First-principles data

Task: estimate the r²SCAN result for Sc2Zn16Al (R3m).
Answer: E_hull 1 meV atom⁻¹, cohesive energy of the solid 2.06 eV/atom, N(E_F) 0.20 per eV per atom, bare linear specific-heat coefficient γ_b 8.7 mJ/(mol K²) and density 6.79 g/cm^3

Task: estimate the r²SCAN result for Sc4Ir2Zn (R-3m).
Answer: E_hull 15 meV atom⁻¹, cohesive energy of the solid 5.35 eV/atom, N(E_F) 0.67 per eV per atom, bare linear specific-heat coefficient γ_b 11.06 mJ/(mol K²), density 7.87 g/cm^3 and formation energy per atom including spin-orbit coupling -0.801 eV/atom

Q: What does r²SCAN give for Ce2Ni2Zn (Immm)?
A: The E_hull is 71 meV atom⁻¹, the cohesive energy of the solid is 4.06 eV/atom, the N(E_F) is 1.27 per eV per atom, the bare linear specific-heat coefficient γ_b is 14.90 mJ/(mol K²) and the density is 8.24 g/cm^3.

Task: estimate the r²SCAN result for Ba3Ag4Al4 (I-43m).
Answer: E_hull 60 meV atom⁻¹, cohesive energy of the solid 3.15 eV/atom, N(E_F) 0.99 per eV per atom, bare linear specific-heat coefficient γ_b 25.6 mJ/(mol K²) and density 5.49 g/cm^3

Q: What does r²SCAN give for Zr2SnSb3 (P-4m2)?
A: The E_hull is 28 meV atom⁻¹, the cohesive energy of the solid is 4.29 eV/atom, the N(E_F) is 0.33 per eV per atom, the bare linear specific-heat coefficient γ_b is 4.62 mJ/(mol K²), the density is 7.61 g/cm^3 and the formation energy per atom including spin-orbit coupling is -0.580 eV/atom.

Q: What does r²SCAN give for Ag6Au5Zn (C2/m)?
A: The E_hull is 29 meV atom⁻¹, the cohesive energy of the solid is 3.05 eV/atom, the N(E_F) is 0.28 per eV per atom, the bare linear specific-heat coefficient γ_b is 7.8 mJ/(mol K²), the density is 13.75 g/cm^3 and the formation energy per atom including spin-orbit coupling is -0.073 eV/atom.

Q: What does r²SCAN give for Y3Cu4Ge2Si2 (Immm)?
A: The E_hull is 14 meV atom⁻¹, the cohesive energy of the solid is 4.79 eV/atom, the N(E_F) is 0.18 per eV per atom, the bare linear specific-heat coefficient γ_b is 4.7 mJ/(mol K²) and the density is 6.39 g/cm^3.

Q: What does r²SCAN give for Mg15Ga (P-6m2)?
A: The E_hull is 18 meV atom⁻¹, the cohesive energy of the solid is 1.79 eV/atom, the N(E_F) is 0.36 per eV per atom, the bare linear specific-heat coefficient γ_b is 13.6 mJ/(mol K²) and the density is 2.05 g/cm^3.